* Zr4C2Te [R-3m]: r²SCAN total spin moment M_spin with spin–orbit coupling (SOC) 0.39 μB per formula unit
* Fe3NiAs2 [Pmc21]: HSE theoretical bandgap energy 0.0 eV
* LaYSeS [R3m, #160]: HSE density of states within about 0.2 eV of the Fermi energy 0.321 states/eV per atom, avg. Fermi velocity vF 5.560 10⁵ m/s
* strontium calcium phosphide (Sr2CaP2) [Ibam, #72], V_Ca: r2SCAN+rVV10 with HSE06 band edges (remark: further charges may be stable) transition level (0/-2) above Ev 0.57 eV, transition level (0/-2) below Ec 1.39 eV